crystal; space group; functional; density of electronic states g(E) within roughly 0.2 eV on either side of the Fermi level [states/eV per atom]
Au2Cu3; I4/mmm; OFR2; 0.292